With PBEsol, we obtain for K₂Ti₂O₅ (C2/m, #12) a cell volume V of 277.3 Å³ and a number of atoms in the cell of 18. With PET-OMAD-S (machine-learned potential), we obtain for BeHgZnTe₃ (Cm, #8) a cell volume V (Z = 2) of 332.5 Å³. With PBEsol, we obtain for CsBiTe₂ (R3m, #160) a cell volume V (hexagonal axes) of 477.3 Å³ and a number of atoms in the cell of 12. With PBEsol, we obtain for CsErSe₄ (P4/nbm, #125) (remark: not the ground state) a cell volume V (Z = 2) of 338.2 Å³. Calculations on In₂Ga₂Al₃As₇ (R3m, #160) with PBEsol yield a cell volume V (hexagonal axes) of 1021 Å³ and a number of atoms in the cell of 42. Calculations on TeAsI (P21/m) with rVV10 yield a cell volume V of 202.6 Å³, a number of atoms in the cell of 6 and a volume per atom of 33.76 Å³. With r2SCAN, we obtain for Al₃B₂ (P3̄m1, #164) a cell volume V (75 atoms) of 879.0 Å³. Calculations on GaS (Pnnm) with r2SCAN yield a cell volume V (Z = 4) of 182.3 Å³. Calculations on In2GaP3 (Imm2) with PBEsol yield a cell volume V (Z = 2) of 282.2 Å³. With PBEsol, we obtain for TaIrAl (I4mm, #107) a cell volume V of 90.29 Å³ and a number of atoms in the cell of 6. Calculations on Lu₃GaN (Pm3̄m, #221) with vdW-DF2 yield a cell volume V (Z = 1) of 103.7 Å³ and a volume per atom of 20.74 Å³. With r2SCAN, we obtain for ZnIn2SnSb4 (Amm2) a cell volume V (16 atoms) of 534.0 Å³.